Simulation summary

Task: estimate the r²SCAN+rVV10 with HSE06 band edges result for Pm on Bi's site in Bi3GaS6 (Cmc21) (site 8b at 0.19 0.4 0.07, in the growth that favours it most) (remark: further charges may be stable; Its formation energy is below zero at every Fermi level, so either the crystal takes up this defect in bulk, or a competing phase that would limit it isn't listed).
Answer: ΔHf (EF = E_VBM + Eg/2) -0.16 eV

Q: What does r²SCAN shifted to the HSE06 gap give for strontium germanide (Sr₂Ge) (Fm-3m)?
A: The long-wavelength index of refraction is 3.17, the ion-clamped dielectric constant is 10.1, the n(589 nm) is 3.82, the direct absorption onset at α = 1 μm⁻¹ is 0.77 eV, the theoretical excess of the optical onset over the energy gap is 0.01 eV and the direct absorption onset at α = 10 μm⁻¹ is 2.00 eV.

Task: estimate the WC result for the (1 1 0) face of Pd₂AuZn intermetallic (Fm-3m) (4.4 Å thick).
Answer: work function 5.0 eV

Q: What does r2SCAN give for D023 TiAl₃ (I4/mmm)?
A: The phonon cutoff energy is 50 meV.

Q: What does r²SCAN+DMFT at 600 K with a fixed double counting give for magnesium manganese boride (MgMnB₄) (Pbam) (double counting: fixed, bands: r2scan, kelvin: 600)?
A: The share of the density of states projected onto magnetic ions at the poorer gap edge in dynamical mean-field theory (0 if there is no gap or a wide band sets it) is 0.00 %.

Q: What does r2SCAN give for MoAuAl₂ intermetallic (P4/mmm)?
A: The Mo 4d orbital occupancy per atom is 5.8, the molybdenum 4d band centre (filled states only, Fermi level at zero) is -2.13 eV, the Au 5d orbital occupancy per atom is 9.5, the gold 5d band centre (filled states only, Fermi level at zero) is -6.04 eV, the Al 3p orbital occupancy per atom is 2.2 and the aluminum 3p band centre (filled states only, Fermi level at zero) is -4.34 eV.

Q: What does r2SCAN give for ThMg₂ intermetallic (Fd-3m)?
A: The interband ε2 at 3 eV is 5.9 and the interband ε2 at 5 eV is 3.0.

Q: What does r2SCAN give for Pb2IrF8 (C2/m)?
A: The energy above hull (E_hull) is 3 meV per atom, the cohesion energy is 3.98 eV atom⁻¹, the crystallographic density Dx is 7.02 g/cm^3 and the energy of formation including the spin-orbit interaction is -2.136 eV atom⁻¹.